| crystal | symmetry | functional | conventional cell volume (Z = 2) [Å³] | volume per atom [Å³] |
|---|---|---|---|---|
| LiGdZn2Ge2 | P6_3/mmc | DFT-r2SCAN | 214.3 | 17.86 |